DFT results

wurtzite cadmium selenide in P63mc, hexagonal was studied in r2SCAN0, where its calculated bandgap equals 2.6 eV. Experimentally, it has a band gap of 1.74 eV (α, 298 K).

Within HSE06, Ag2GeTeS2 in Imm2, orthorhombic is found to have a calculated bandgap of 1.0 eV.

Within DD-r2SCANH, TlGaF6 in R-3, rhombohedral is found to have a calculated bandgap of 7.2 eV.

Y2PtO5 in P21/c, monoclinic was studied in r²SCAN, where its calculated bandgap equals 2.0 eV.

Within HSE06, BaMo2O6(SeO3) in P21 is found to have a calculated bandgap of 4.7 eV.

Na4RaSb2 in R-3m, rhombohedral was studied in HSE06, where its calculated bandgap equals 1.3 eV.

Ba2EuMoO6 in Fm-3m, cubic was studied in HSE06, where its calculated bandgap equals 0.5 eV.

Within HSE06, EuAt2·2H2O in C2/c, monoclinic is found to have a calculated bandgap of 2.8 eV.

wadsleyite (magnesium orthosilicate) was studied in GW (G0W0 from r2SCAN), where its calculated bandgap equals 8.4 eV. Experimentally, Mg2SiO4 (forsterite, Pnma) has a band gap of 8.8 eV.

Within HSE06, ordered Cd0.5Zn0.5S in Pmn21, orthorhombic is found to have a calculated bandgap of 2.6 eV.

Within DD-r2SCANH with spin-orbit coupling, PbCdF6 in R-3 is found to have a calculated bandgap of 6.9 eV.

Within DD-PBE0, InGaAl2Sb4 in Cm, monoclinic is found to have a calculated bandgap of 0.7 eV.